{"compound": "LuSbBr6", "space_group": "#5", "method": "rVV10", "cell volume (Z = 2) [Å³]": 538.1}
{"compound": "MgPt3", "space_group": "#221", "method": "r2SCAN meta-GGA", "cell volume [Å³]": 60.64, "number of formula units Z": 1}
{"compound": "Mg3Al2O6", "space_group": "R3m", "method": "DFT (PBEsol)", "cell volume (hexagonal axes) [Å³]": 347.0, "number of atoms in the cell": 33}
{"compound": "Sr3Fe2PbO9", "space_group": "#164", "method": "DFT (PBEsol)", "cell volume (Z = 1) [Å³]": 183.8}
{"compound": "murdochite-type Mg6MnO8", "method": "r2SCAN+U", "cell volume [Å³]": 585.6, "number of formula units Z": 4}
{"compound": "NaIr2O6", "space_group": "#162", "method": "r2SCAN meta-GGA", "cell volume [Å³]": 116.8, "number of atoms in the cell": 9, "volume per atom [Å³]": 12.98}
{"compound": "Fe4O5(OH)3", "space_group": "Pm", "method": "r2SCAN+U", "cell volume (Z = 1) [Å³]": 137.1}
{"compound": "Fe2Al", "space_group": "#12", "method": "r2SCAN meta-GGA", "cell volume (Z = 4) [Å³]": 150.1, "volume per atom [Å³]": 12.51}
{"compound": "W2Ni6Ru", "space_group": "#12", "method": "r2SCAN meta-GGA", "cell volume [Å³]": 215.5, "number of atoms in the cell": 18, "volume per atom [Å³]": 11.97}
{"compound": "SnHg4SeTe4", "space_group": "R3m", "method": "DFT (PBEsol)", "cell volume (hexagonal axes) [Å³]": 808.1, "number of atoms in the cell": 30}
{"compound": "LiSnSb", "space_group": "#156", "method": "rev-vdW-DF2", "cell volume (3 atoms) [Å³]": 81.64}
{"compound": "NaSnP", "space_group": "#186", "method": "r2SCAN+rVV10", "cell volume [Å³]": 150.9, "number of atoms in the cell": 6}